First-principles data

| compound | space group | theory | m$_e$* (DOS) [m0] | effective density of states for electrons at T = 300 K [cm⁻³] | gap to the next-higher conduction band [eV] | m$_h$ [m0] | hole density-of-states effective mass [m0] | effective density of states in the valence band at 300 K [cm⁻³] |
|---|---|---|---|---|---|---|---|---|
| Li$_2$CuBr$_3$ | No. 44 | r2SCAN meta-GGA | 0.36 | 5.4e+18 | 2.21 | 3.0 | 8.4 | 6.1e+20 |